crystal & symmetry & case & functional & result \\
\hline
fluoroperovskite CaCsF$_{3}$ & - & temperature: 300 & Boltzmann equation in PET-MAD, on a structure that the potential relaxed and DFT didn't & relative weight of the Wigner coherence term in κ$_{lat}$ at 300 K (BTE with an ML interatomic potential) 9 %; MLIP-BTE ratio of four-phonon to total scattering for heat-conducting modes at T = 300 K 18 %; MLIP-BTE mean free path Λ$_{50}$ at 50% thermal conductivity accumulation at 300 K 5.3 nm \\
Hg$_{2}$NaO$_{2}$I & P6$_{2}$22, no. 180 & temperature: 300 & Boltzmann equation in PET-MAD, on a structure that the potential relaxed and DFT didn't & relative weight of the Wigner coherence term in κ$_{lat}$ at 300 K (BTE with an ML interatomic potential) 18 %; MLIP-BTE ratio of four-phonon to total scattering for heat-conducting modes at T = 300 K 22 %; MLIP-BTE mean free path Λ$_{50}$ at 50% thermal conductivity accumulation at 300 K 12.4 nm \\
Cu$_{2}$LaTl$_{3}$S$_{4}$ & C2/m, no. 12 & temperature: 300 & Boltzmann equation in PET-MAD, on a structure that the potential relaxed and DFT didn't & relative weight of the Wigner coherence term in κ$_{lat}$ at 300 K (BTE with an ML interatomic potential) 32 %; MLIP-BTE ratio of four-phonon to total scattering for heat-conducting modes at T = 300 K 22 %; MLIP-BTE mean free path Λ$_{50}$ at 50% thermal conductivity accumulation at 300 K 2.2 nm \\
MgZn2P2 & P-3m1 & temperature: 300 & Boltzmann equation in PET-MAD, on a structure that the potential relaxed and DFT didn't & relative weight of the Wigner coherence term in κ$_{lat}$ at 300 K (BTE with an ML interatomic potential) 7 %; MLIP-BTE ratio of four-phonon to total scattering for heat-conducting modes at T = 300 K 9 %; MLIP-BTE mean free path Λ$_{50}$ at 50% thermal conductivity accumulation at 300 K 14.9 nm \\
AlNaK$_{2}$P$_{2}$ & Ibam, no. 72 & temperature: 300 & Boltzmann equation in PET-MAD, on a structure that the potential relaxed and DFT didn't & relative weight of the Wigner coherence term in κ$_{lat}$ at 300 K (BTE with an ML interatomic potential) 5 %; MLIP-BTE ratio of four-phonon to total scattering for heat-conducting modes at T = 300 K 9 %; MLIP-BTE mean free path Λ$_{50}$ at 50% thermal conductivity accumulation at 300 K 21.6 nm \\
UCs$_{2}$O$_{4}$ & I4/mmm, no. 139 & temperature: 300 & Boltzmann equation in PET-OMat, on a structure that the potential relaxed and DFT didn't & relative weight of the Wigner coherence term in κ$_{lat}$ at 300 K (BTE with an ML interatomic potential) 6 %; MLIP-BTE ratio of four-phonon to total scattering for heat-conducting modes at T = 300 K 12 %; MLIP-BTE mean free path Λ$_{50}$ at 50% thermal conductivity accumulation at 300 K 9.9 nm \\
CsRb$_{2}$Li$_{3}$Sb$_{2}$ & R-3m & temperature: 300 & Boltzmann equation in PET-OMat, on a structure that the potential relaxed and DFT didn't & relative weight of the Wigner coherence term in κ$_{lat}$ at 300 K (BTE with an ML interatomic potential) 24 %; MLIP-BTE ratio of four-phonon to total scattering for heat-conducting modes at T = 300 K 22 %; MLIP-BTE mean free path Λ$_{50}$ at 50% thermal conductivity accumulation at 300 K 1.6 nm \\
BaCd2P2 & P-3m1 & temperature: 300 & Boltzmann equation in PET-MAD, on a structure that the potential relaxed and DFT didn't & relative weight of the Wigner coherence term in κ$_{lat}$ at 300 K (BTE with an ML interatomic potential) 1 %; MLIP-BTE ratio of four-phonon to total scattering for heat-conducting modes at T = 300 K 21 %; MLIP-BTE mean free path Λ$_{50}$ at 50% thermal conductivity accumulation at 300 K 41.7 nm \\
LiPbIO6 & P-31c & temperature: 300 & Boltzmann equation in PET-MAD, on a structure that the potential relaxed and DFT didn't & relative weight of the Wigner coherence term in κ$_{lat}$ at 300 K (BTE with an ML interatomic potential) 3 %; MLIP-BTE ratio of four-phonon to total scattering for heat-conducting modes at T = 300 K 3 %; MLIP-BTE mean free path Λ$_{50}$ at 50% thermal conductivity accumulation at 300 K 59.3 nm \\
TiCu$_{4}$Se$_{4}$ & P-43m, no. 215 & temperature: 300 & Boltzmann equation in PET-MAD, on a structure that the potential relaxed and DFT didn't & relative weight of the Wigner coherence term in κ$_{lat}$ at 300 K (BTE with an ML interatomic potential) 3 %; MLIP-BTE ratio of four-phonon to total scattering for heat-conducting modes at T = 300 K 16 %; MLIP-BTE mean free path Λ$_{50}$ at 50% thermal conductivity accumulation at 300 K 95.0 nm; lattice thermal conductivity along the a axis at 300 K from the Boltzmann transport equation with a machine learning interatomic potential 3.13 W/(m·K); κ$_{lat}$ along the b axis at 300 K from the phonon Boltzmann equation with a machine-learned potential 3.13 W/(m·K); κ$_{L}$,c(300 K) from MLIP + phonon BTE 3.13 W/(m·K) \\
Si$_{3}$O$_{4}$NCl & Cm, no. 8 & temperature: 300 & Boltzmann equation in PET-MAD, on a structure that the potential relaxed and DFT didn't & relative weight of the Wigner coherence term in κ$_{lat}$ at 300 K (BTE with an ML interatomic potential) 1 %; MLIP-BTE ratio of four-phonon to total scattering for heat-conducting modes at T = 300 K 13 %; MLIP-BTE mean free path Λ$_{50}$ at 50% thermal conductivity accumulation at 300 K 23.0 nm \\
RbBaBi & Pnma & temperature: 300 & Boltzmann equation in PET-MAD, on a structure that the potential relaxed and DFT didn't & relative weight of the Wigner coherence term in κ$_{lat}$ at 300 K (BTE with an ML interatomic potential) 10 %; MLIP-BTE ratio of four-phonon to total scattering for heat-conducting modes at T = 300 K 11 %; MLIP-BTE mean free path Λ$_{50}$ at 50% thermal conductivity accumulation at 300 K 12.4 nm \\
LaCN$_{2}$F & Cmcm, no. 63 & temperature: 300 & Boltzmann equation in PET-MAD, on a structure that the potential relaxed and DFT didn't & relative weight of the Wigner coherence term in κ$_{lat}$ at 300 K (BTE with an ML interatomic potential) 13 %; MLIP-BTE ratio of four-phonon to total scattering for heat-conducting modes at T = 300 K 13 %; MLIP-BTE mean free path Λ$_{50}$ at 50% thermal conductivity accumulation at 300 K 9.5 nm \\
ZnBrCl & Pna2$_{1}$, no. 33 & temperature: 300 & Boltzmann equation in PET-OMAD, on a structure that the potential relaxed and DFT didn't & relative weight of the Wigner coherence term in κ$_{lat}$ at 300 K (BTE with an ML interatomic potential) 18 %; MLIP-BTE ratio of four-phonon to total scattering for heat-conducting modes at T = 300 K 30 %; MLIP-BTE mean free path Λ$_{50}$ at 50% thermal conductivity accumulation at 300 K 9.7 nm \\
La2Th2O7 & P-4m2 & temperature: 300 & Boltzmann equation in PET-OMat, on a structure that the potential relaxed and DFT didn't & relative weight of the Wigner coherence term in κ$_{lat}$ at 300 K (BTE with an ML interatomic potential) 10 %; MLIP-BTE ratio of four-phonon to total scattering for heat-conducting modes at T = 300 K 7 %; MLIP-BTE mean free path Λ$_{50}$ at 50% thermal conductivity accumulation at 300 K 12.7 nm \\
Ac6MoO12 & R-3 & temperature: 300 & Boltzmann equation in PET-MAD, on a structure that the potential relaxed and DFT didn't & relative weight of the Wigner coherence term in κ$_{lat}$ at 300 K (BTE with an ML interatomic potential) 13 %; MLIP-BTE ratio of four-phonon to total scattering for heat-conducting modes at T = 300 K 4 %; MLIP-BTE mean free path Λ$_{50}$ at 50% thermal conductivity accumulation at 300 K 53.8 nm \\